r2SCAN, from the optical spectrum gives K<sub>3</sub>Cd<sub>16</sub> (space group P4/nnc, no. 126) (wavelength: 800, thickness: 10) a plasma energy of the free electrons of 5.81 eV. r2SCAN, from the optical spectrum predicts that MgPdCd (space group Pnma, no. 62) has a plasma energy of the free electrons of 6.03 eV. PBEsol, from the optical spectrum gives NbNiP<sub>8</sub> (space group P-31c, no. 163) (wavelength: 633, thickness: 10) a plasma energy of the free electrons of 2.86 eV. r2SCAN, from the optical spectrum predicts that KSe (space group P63/m) has a plasma energy of the free electrons of 2.28 eV. r2SCAN, from the optical spectrum gives NbSbS2 (space group R-3m) (wavelength: 633, thickness: 10) a plasma energy of the free electrons of 5.63 eV. PBEsol, from the optical spectrum gives As3P (space group R3m) (wavelength: 633, thickness: 10) a plasma energy of the free electrons of 2.70 eV. r2SCAN, from the optical spectrum predicts that Ta<sub>2</sub>W (space group I4/mmm, no. 139) has a plasma energy of the free electrons of 7.03 eV. r2SCAN+rVV10, from the optical spectrum predicts that NaSrSn (space group P6<sub>3</sub>/mmc, no. 194) has a plasma energy of the free electrons of 3.17 eV. r2SCAN, from the optical spectrum predicts that In<sub>6</sub>PbTe<sub>2</sub> (space group I4mm, no. 107) has a plasma energy of the free electrons of 4.58 eV. r2SCAN, from the optical spectrum gives Ti<sub>2</sub>PTe<sub>2</sub> (space group R-3m, no. 166) a plasma energy of the free electrons of 3.09 eV. r2SCAN+rVV10, from the optical spectrum gives LiBe<sub>2</sub>O<sub>2</sub> (space group R-3m, no. 166) a plasma energy of the free electrons of 3.56 eV. r2SCAN, from the optical spectrum predicts that Li15Cu8Sn6 (space group P-3) has a plasma energy of the free electrons of 4.53 eV. r2SCAN+rVV10, from the optical spectrum gives BaCu<sub>6</sub>P<sub>2</sub> (space group P4/mmm, no. 123) a plasma energy of the free electrons of 4.57 eV. PBEsol, from the optical spectrum gives tetragonal GeP (space group I4mm) (wavelength: 800, thickness: 10) a plasma energy of the free electrons of 8.23 eV. r2SCAN, from the optical spectrum predicts that SrCd<sub>3</sub> (space group Cmcm, no. 63) has a plasma energy of the free electrons of 4.63 eV. PBEsol, from the optical spectrum gives LiGa<sub>2</sub>Al<sub>2</sub> (space group I4/mmm, no. 139) (wavelength: 250, thickness: 10) a plasma energy of the free electrons of 5.54 eV.